{"formula": "Rb2NaAl6F21", "sg": "C2", "case": "aluminum interstitial (Al_i)", "xc": "r2SCAN with HSE06 band edges", "remark": "By its imaginary polar vibration the perfect crystal would distort at 0 K, and these numbers are for the undistorted form", "emission bandwidth at 300 K for hole capture by a center of charge 0 [eV]": 0.67}
{"formula": "monoclinic ZrO2", "sg": "P21/c", "case": "interstitial Cr", "xc": "HSE", "remark": "further charges may be stable", "PL FWHM (300 K, electron capture, initial charge +3) [eV]": 0.77}
{"formula": "K2AgSb3O9", "sg": "Pn-3", "case": "missing antimony atom (v_Sb)", "xc": "r2SCAN with HSE06 band edges", "PL FWHM (300 K, electron capture, initial charge +1) [eV]": 0.46}
{"formula": "beta-lithium phosphate", "sg": "Pmn21", "case": "magnesium substitutional on lithium (Mg_Li), 2a position with (x, y, z) = (0, 0.16, 0)", "xc": "r2SCAN with HSE06 band edges", "emission bandwidth at 300 K for hole capture by a center of charge 0 [eV]": 0.83}